r2SCAN predicts that ThCr2Si2 (I4/mmm) has a G of 78.1 GPa, a tensile modulus of 191 GPa, a lateral contraction ratio ν of 0.23, a crystal density of 7.25 g/cm³, a bulk modulus B of 116 GPa and a universal anisotropy index A^U of 0.11. As measured, ThCr2Si2 (I4/mmm) has a density of 7.53 g/cm³ (ThCr2Si2 type, X-ray density, X-ray diffraction).
r2SCAN gives Cu2Mg3Ca2 (C2/m, #12) a G of 22.2 GPa, a tensile modulus of 56.5 GPa, a lateral contraction ratio ν of 0.27, a crystal density of 2.92 g/cm³, a bulk modulus B of 41.2 GPa and a universal anisotropy index A^U of 1.1.
r2SCAN+U gives ReCrO4 (C2/m, #12) a G of 120 GPa, a tensile modulus of 309 GPa, a lateral contraction ratio ν of 0.29, a crystal density of 8.13 g/cm³, a bulk modulus B of 244 GPa and a universal anisotropy index A^U of 2.0.
r2SCAN gives AuCu4 (C2/m, #12) a G of 42.9 GPa, a tensile modulus of 118 GPa, a lateral contraction ratio ν of 0.38, a crystal density of 11.7 g/cm³, a bulk modulus B of 158 GPa and a universal anisotropy index A^U of 2.5.
r2SCAN+rVV10 gives C22H32N2O5 (P1, #1) a G of 4.1 GPa, a tensile modulus of 10.9 GPa, a lateral contraction ratio ν of 0.32, a crystal density of 1.29 g/cm³, a bulk modulus B of 9.4 GPa and a universal anisotropy index A^U of 4.1.
r2SCAN+rVV10 predicts that LiO8 (R-3m, #166) has a G of 14.1 GPa, a tensile modulus of 35.2 GPa, a lateral contraction ratio ν of 0.25, a crystal density of 2.15 g/cm³, a bulk modulus B of 22.9 GPa and a universal anisotropy index A^U of 0.32.
r2SCAN predicts that Co2TiGa (Fm-3m) has a G of 111 GPa and a tensile modulus of 276 GPa.
r2SCAN predicts that Ga3BeNi7Ti (P2/m, #10) has a G of 51 GPa and a tensile modulus of 139 GPa.
r2SCAN gives IrCoSrSi2 (I-4m2, #119) a G of 75.7 GPa, a tensile modulus of 178 GPa, a lateral contraction ratio ν of 0.18, a crystal density of 7.59 g/cm³, a bulk modulus B of 78.1 GPa and a universal anisotropy index A^U of 1.3.
r2SCAN predicts that CrTi7C16O48 (P-1, #2) has a G of 29 GPa and a tensile modulus of 70 GPa.
r2SCAN gives Zr2NbRu3 (Cmmm) a G of 74.2 GPa, a tensile modulus of 199 GPa, a lateral contraction ratio ν of 0.34, a crystal density of 9.56 g/cm³, a bulk modulus B of 209 GPa and a universal anisotropy index A^U of 0.05.
r2SCAN gives FeVNb (Amm2, #38) a G of 80.8 GPa, a tensile modulus of 211 GPa, a lateral contraction ratio ν of 0.30, a crystal density of 7.70 g/cm³, a bulk modulus B of 178 GPa and a universal anisotropy index A^U of 0.05.
r2SCAN+rVV10 gives Bi5SnSr8 (I-4, #82) a G of 18.5 GPa, a tensile modulus of 46.3 GPa, a lateral contraction ratio ν of 0.25, a crystal density of 5.98 g/cm³, a bulk modulus B of 31.3 GPa and a universal anisotropy index A^U of 0.50.
r2SCAN gives SnSr2Si (Amm2, #38) a G of 28.2 GPa, a tensile modulus of 68.9 GPa, a lateral contraction ratio ν of 0.22, a crystal density of 4.26 g/cm³, a bulk modulus B of 40.9 GPa and a universal anisotropy index A^U of 0.17.
r2SCAN predicts that Pt2LaO4 (P42/mmc, #131) has a G of 49 GPa and a tensile modulus of 126 GPa.
r2SCAN gives ScPrO3 (Pnma, #62) a G of 87.6 GPa, a tensile modulus of 225 GPa, a lateral contraction ratio ν of 0.28, a crystal density of 5.91 g/cm³, a bulk modulus B of 171 GPa and a universal anisotropy index A^U of 0.06. As measured, it has a density of 5.965 g/cm³ (perovskite, from unit-cell volume).
r2SCAN+U+rVV10 gives Cr2CaF12 (P-1, #2) a G of 10.1 GPa, a tensile modulus of 25.7 GPa, a lateral contraction ratio ν of 0.28, a crystal density of 3.17 g/cm³, a bulk modulus B of 18.2 GPa and a universal anisotropy index A^U of 2.4.
r2SCAN predicts that HfK2F6 (C2/c, #15) has a G of 22.8 GPa, a tensile modulus of 59.1 GPa, a lateral contraction ratio ν of 0.30, a crystal density of 4.80 g/cm³, a bulk modulus B of 47.2 GPa and a universal anisotropy index A^U of 0.65. Experiment gives HfK2F6 (C2/c) a density of 4.76 g/cm³.
r2SCAN+U predicts that FeSb2O6 (P42/mnm) has a G of 98.3 GPa, a tensile modulus of 253 GPa, a lateral contraction ratio ν of 0.29, a crystal density of 6.36 g/cm³, a bulk modulus B of 194 GPa and a universal anisotropy index A^U of 1.1.
r2SCAN+rVV10 predicts that Y6Rh2Te3S (C2/m) has a G of 36.0 GPa, a tensile modulus of 92.6 GPa, a lateral contraction ratio ν of 0.29, a crystal density of 6.14 g/cm³, a bulk modulus B of 71.8 GPa and a universal anisotropy index A^U of 0.44.
r2SCAN predicts that Al9Co2Y (P6/mmm, #191) has a G of 56.2 GPa, a tensile modulus of 142 GPa, a lateral contraction ratio ν of 0.26, a crystal density of 3.73 g/cm³, a bulk modulus B of 100 GPa and a universal anisotropy index A^U of 0.29.
r2SCAN predicts that Mg2YLa2 (R-3m, #166) has a G of 20 GPa and a tensile modulus of 51 GPa.
r2SCAN predicts that PaV31C31H (C2/m, #12) has a G of 184 GPa and a tensile modulus of 454 GPa.
r2SCAN+rVV10 predicts that SnC2O4 (C2/c, #15) has a G of 10 GPa and a tensile modulus of 25 GPa.